DFT results

r2SCAN meta-GGA predicts that Sr2MnRh4As3 (P-4m2) has an energy above hull of 24 meV/atom, a cohesive energy of 4.53 eV/atom, a states at Fermi level of 0.47 per eV per atom, an unenhanced Sommerfeld coefficient of 11.2 mJ/(mol K²) and a density of 7.78 g/cm³.
r2SCAN meta-GGA predicts that Sc4Hf2Al3N3 (C2/c) has an energy above hull of 119 meV/atom, a cohesive energy of 5.73 eV/atom, a states at Fermi level of 0.35 per eV per atom, an unenhanced Sommerfeld coefficient of 9.8 mJ/(mol K²), a density of 5.71 g/cm³ and a formation energy with spin-orbit coupling of -1.234 eV/atom.
PBEsol+DMFT gives WNi2 (No. 191) an electronic heat capacity coefficient γ of 5.670 mJ/(mol K²).
DFT (PBEsol) gives NbRhSn (F-43m) a lowest optical phonon at the zone centre (negative if imaginary) of 189.6 cm⁻¹, a mean linear thermal expansion coefficient at 300 K of 6.373 10⁻⁶/K, a mean Grüneisen parameter at 300 K of 1.640, a heat capacity at constant pressure at 300 K of 70.86 J/(mol K) and an entropy at 298.15 K of 94.41 J/(mol K).
r2SCAN meta-GGA predicts that ScZr (No. 59) has an energy above hull of 20 meV/atom, a cohesive energy of 4.85 eV/atom, a states at Fermi level of 1.35 per eV per atom, an unenhanced Sommerfeld coefficient of 6.34 mJ/(mol K²) and a density of 4.72 g/cm³.
r2SCAN meta-GGA predicts that MnPd3Ag2 (No. 65) has an energy above hull of 22 meV/atom, a cohesive energy of 3.79 eV/atom, a states at Fermi level of 0.20 per eV per atom, an unenhanced Sommerfeld coefficient of 2.82 mJ/(mol K²) and a density of 10.43 g/cm³.
r2SCAN meta-GGA gives CaCoNi2Ga4 (R-3m) an energy above hull of 61 meV/atom, a cohesive energy of 3.81 eV/atom, a states at Fermi level of 0.36 per eV per atom, an unenhanced Sommerfeld coefficient of 6.72 mJ/(mol K²) and a density of 6.58 g/cm³.
r2SCAN meta-GGA gives Pt5AgP (No. 123) an energy above hull of 22 meV/atom, a cohesive energy of 5.17 eV/atom, a states at Fermi level of 0.72 per eV per atom, an unenhanced Sommerfeld coefficient of 11.90 mJ/(mol K²), a density of 17.04 g/cm³ and a formation energy with spin-orbit coupling of -0.195 eV/atom.